Simulation summary

Calculations on trigonal MnBiRbCl6 (P-31c) with r²SCAN+U+rVV10 yield a valence-band hole effective mass within the ab plane of 16 m_0 and a hole effective mass along [001] of 35 m_0.

Calculations on orthorhombic FeGeOSe (Pca21) with r²SCAN yield a hole effective mass along [001] of 3.0 m_0 and a hole effective mass along a of 12 m_0.

Calculations on orthorhombic VBiO4 (Cmcm) with r²SCAN yield a hole effective mass along [001] of 0.90 m_0, a hole effective mass along the b axis of 3.1 m_0 and a hole effective mass along a of 5.4 m_0.

With r²SCAN+rVV10, we obtain for C26H28O2S4 (P-1) an effective mass of holes at 5° to the b-axis of 0.54 m_0 and a m_h* (2° from a) of 5.5 m_0.